* Heusler TiCo2Al, +3.6% (001) biaxial strain, out-of-plane dimension fixed: DFT (r2SCAN) wavenumber of the lowest-lying optical phonon at the Brillouin zone centre (negative if imaginary) 201.7 1/cm
* Al2Ga3N3O3 (space group Pmm2): MACE-MPA-0 (machine-learned potential) Hill shear modulus 45.95 GPa, Hill-averaged Young's modulus 120.4 GPa, highest zone-center phonon frequency of the computed cell 786.4 1/cm, alloy formation enthalpy from the Pmm2 parent compounds Al5N3O3 and Ga5N3O3 16.66 meV/atom, Poisson's ratio (Voigt–Reuss–Hill average) 0.310, aggregate compressional wave velocity V_P 6.201 km s⁻¹
* TlMnInI4 (space group P21/m): hybrid DFT (HSE06) highest Mn on-site moment magnitude within atom-centered spheres 4.49 μB
* YAuAl4 (space group Cmcm): DFT (r2SCAN) Y 4d partial density of states at the Fermi level per eV per Y atom 0.45, Au 5d partial density of states at the Fermi level per eV per Au atom 0.063, Al 3p partial density of states at the Fermi level per eV per Al atom 0.19
* Ca2IrZn (space group Amm2): DFT (r2SCAN) volume 23.8 Å^3/atom
* MnCu4In (space group F-43m): DFT (r2SCAN) net magnetic moment μ 0.70 μ_B/atom
* Zn2Cd3S3Te2 (space group C2): DFT-PBEsol (remark: doubtful) ⟨ε_∞⟩ 7.688, mean long-wavelength refractive index 2.773
* NaSr3BiO6 (space group R-3c), n-type conduction: r²SCAN + spin-orbit coupling maximum PF/τ at room temperature 2.8 ×10¹⁰ W/(m K² s), maximum PF/τ at 600 K 7.4 ×10¹⁰ W/(m K² s), maximum PF/τ at 900 K 13 ×10¹⁰ W/(m K² s)